crystal & space group & theory & remark & result \\
\hline
ZnSiPAs & I212121, no. 24 & r2SCAN-L & - & unit cell volume (Z = 4) 323.6 Å³; volume per atom 20.22 Å³ \\
CsRbScAgF6 & R3, no. 146 & r2SCAN meta-GGA & - & conventional cell volume (hexagonal axes) 529.2 Å³; number of formula units Z 3 \\
La2ZnNiO6 & R-3, no. 148 & r2SCAN meta-GGA & - & unit cell volume (hexagonal axes, 30 atoms) 345.0 Å³; volume per atom 11.50 Å³ \\
NbNiCuAl & F-43m, no. 216 & HSE06 hybrid DFT & - & volume of the unit cell 216.5 Å³; number of formula units Z 4 \\
Ti2S4Br3Cl & P1, no. 1 & r2SCAN+D3(BJ) & - & cell volume 234.1 Å³; number of atoms in the cell 10 \\
Sn2Ge3C & Cm & SevenNet-0 (machine-learned potential) & doubtful: it relaxed to a cell whose proportions differ from the given one's by over 8% & unit cell volume (12 atoms) 269.5 Å³ \\
Mg4Au3In & R-3m, no. 166 & DFT (PBEsol) & - & cell volume (hexagonal axes, 24 atoms) 439.0 Å³ \\
skutterudite CoAs3 & Im-3 & r2SCAN meta-GGA & - & unit cell volume (Z = 8) 550.6 Å³; volume per atom 17.21 Å³ \\
YNiAs & P-6m2, no. 187 & MACE-MPA-0 (machine-learned potential) & - & cell volume V 55.23 Å³; number of atoms in the cell 3 \\
MnNi4Si4Ge2 & C2, no. 5 & r2SCAN meta-GGA & - & unit-cell volume (Z = 2) 305.2 Å³; volume per atom 13.88 Å³ \\
Fe2Pt3Pd3 & P4mm, no. 99 & PET-OMat-S (machine-learned potential) & - & cell volume V 118.3 Å³; number of atoms in the cell 8 \\
SnPbGeTe3 & Cc, no. 9 & HSE06 hybrid DFT & - & unit-cell volume 772.4 Å³; number of formula units Z 4 \\
CuHg2BS4 & I-4 & DFT (PBEsol) & - & conventional cell volume 299.7 Å³; number of atoms in the cell 16 \\
K2Si4O9 & P63/m, no. 176 & BEEF-vdW & - & cell volume 375.9 Å³; number of atoms in the cell 30 \\
Ti2WMoTe8 & P-6m2 & rev-vdW-DF2 & - & cell volume V 316.0 Å³; number of formula units Z 1 \\
SrCo2As2 & I4/mmm, no. 139 & PET-OMat-S (machine-learned potential) & - & unit-cell volume 183.4 Å³; number of formula units Z 2 \\
Ti2NbVO8 & Cmm2, no. 35 & DFT (PBEsol) & - & unit cell volume (Z = 2) 253.6 Å³ \\
Bi4Nb3O12Cl3 & P1 & r2SCAN+D4 & - & volume of the conventional unit cell (22 atoms) 351.8 Å³ \\
moschelite (HgI) & - & r2SCAN+D3(BJ) & - & unit cell volume (8 atoms) 286.4 Å³ \\
KW19N30 & P-6 & r2SCAN meta-GGA & - & cell volume V (Z = 1) 585.0 Å³ \\
CdIn2SnO6 & P-6m2, no. 187 & MACE-MPA-0 (machine-learned potential) & - & unit-cell volume 144.5 Å³; number of formula units Z 1 \\
Al2ZrO5 & Cmcm, no. 63 & rigid-ion Morse (force field) & - & conventional cell volume (32 atoms) 358.9 Å³; volume per atom 11.21 Å³ \\
Rb2LiSbCl6 & Fm-3m, no. 225 & r2SCAN meta-GGA & - & volume of the conventional unit cell 1111 Å³; number of formula units Z 4 \\
Sn2Ge3Si3 & Amm2, no. 38 & SevenNet-l3i5 (machine-learned potential) & - & cell volume 401.7 Å³; number of formula units Z 2 \\